M'-type LuO4Ta
functional: r2SCAN+U
net magnetic moment: 0.00 μB/formula unit

GdMgTl2 (P4/mmm)
functional: DFT-r2SCAN
net moment: 0.00 μB/formula unit

orthorhombic CaMgMn2Bi4 intermetallic (Pmm2, no. 25)
functional: DFT (LDA)
total magnetic moment: 0.00 μB/formula unit

Ni2Al2O5 (C2/m)
functional: r2SCAN+U
remark: the magnetic order is undecided
magnetic moment per formula unit: 1.00 μB